Simulation summary

We ran r2SCAN meta-GGA on Ti3IrS6 (space group R-3) and found that its DOS at E_F is 0.48 per eV per atom. When BaNiSi (space group Cmce) is calculated with r2SCAN meta-GGA, the DOS at E_F is 0.78 per eV per atom.